DFT results

Task: estimate the GFN1-xTB (tight binding) result for NiSi2 (Fm-3m).
Answer: cell volume V (Z = 4) 179.3 Å³ and volume per atom 14.94 Å³

Task: estimate the r2SCAN meta-GGA result for AgHgCdGaS4 (Pc, #7).
Answer: unit-cell volume (Z = 2) 377.6 Å³

Q: What does r²SCAN+U+rVV10 give for VOI (Pmmn)?
A: The conventional cell volume is 124.0 Å³, the number of formula units Z is 2 and the volume per atom is 20.66 Å³.

Task: estimate the GGA-PBE result for TiZr3O8 (C222, #21).
Answer: unit cell volume (24 atoms) 332.0 Å³

Q: What does GGA-PBEsol give for Ni3Zn3Ga (R-3m, #166)?
A: The unit-cell volume (hexagonal axes) is 269.0 Å³ and the number of atoms in the cell is 21.

Q: What does HSE06 hybrid DFT give for Ga2GeO4F2 (Pnma, #62)?
A: The cell volume V (36 atoms) is 396.7 Å³ and the volume per atom is 11.02 Å³.

Q: What does r2SCAN meta-GGA give for NaTi9Ta4NS25 (P3, #143)?
A: The unit cell volume (Z = 1) is 888.8 Å³.

Q: What does WC give for SrScGa2 (Amm2)?
A: The volume of the unit cell (Z = 2) is 195.7 Å³.

Task: estimate the r2SCAN meta-GGA result for HgGa2SnAs4 (I-42m, #121).
Answer: volume of the conventional unit cell 408.0 Å³, number of formula units Z 2 and volume per atom 25.50 Å³

Q: What does r2SCAN meta-GGA give for Ta3Ni2Ga (P-3m1, #164)?
A: The unit cell volume (Z = 1) is 89.04 Å³.

Q: What does GGA-PBEsol give for Ba3Ti2O6 (I4/mmm, #139)?
A: The conventional cell volume is 336.4 Å³ and the number of formula units Z is 2.

Task: estimate the r²SCAN+rVV10 result for LaAl3Te6 (C2/c, #15).
Answer: unit cell volume (Z = 4) 1326 Å³

Q: What does PET-OMAD-S (machine-learned potential) give for InGa3P2As2 (P3m1, #156)?
A: The unit-cell volume is 181.8 Å³ and the number of formula units Z is 1.

Task: estimate the GGA-PBEsol result for Nb (Im-3m, #229).
Answer: unit-cell volume 34.94 Å³ and number of atoms in the cell 2

Task: estimate the r²SCAN+rVV10 result for ZrNi5Al4 (P4/mmm, #123).
Answer: unit-cell volume (10 atoms) 124.8 Å³ and volume per atom 12.48 Å³

Q: What does r2SCAN meta-GGA give for CuNb2Sb3 (P-4m2, #115)?
A: The volume of the unit cell is 119.0 Å³ and the number of atoms in the cell is 6.

Q: What does r2SCAN meta-GGA give for NdYB2N4 (C2, #5)?
A: The cell volume V is 561.6 Å³, the number of atoms in the cell is 48 and the volume per atom is 11.70 Å³.

Q: What does DFT-LDA give for CS14 (R-3m, #166)?
A: The cell volume (hexagonal axes, Z = 3) is 955.5 Å³.

Task: estimate the r2SCAN meta-GGA result for Li2AgSn (F-43m, #216).
Answer: volume of the conventional unit cell 280.0 Å³, number of atoms in the cell 16 and volume per atom 17.50 Å³

Q: What does PBEsol+D3 give for La2SnO5 (Pbam, #55)?
A: The conventional cell volume (Z = 2) is 213.5 Å³.

Q: What does r²SCAN+rVV10 give for Ru4NiAl5 (C2/m)?
A: The cell volume V is 257.8 Å³ and the number of atoms in the cell is 20.

Task: estimate the r²SCANh result for Bi3AlO6 (Cc, #9).
Answer: conventional cell volume 619.2 Å³ and number of atoms in the cell 40

Task: estimate the vdW-DF result for BaPt3O6 (Cmmm, #65).
Answer: cell volume V 280.2 Å³ and number of formula units Z 2

Q: What does GGA-PBEsol give for CrPt7 (Fm-3m)?
A: The volume of the unit cell (Z = 4) is 472.8 Å³.